| compound | space group | case | theory | ΔM_tot per vacancy [Bohr magnetons] |
|---|---|---|---|---|
| rhombohedral AlSc₃O₆ | R3̄, rhombohedral | neutral oxygen vacancy defect (VO) | r2SCAN meta-GGA | 0.00 |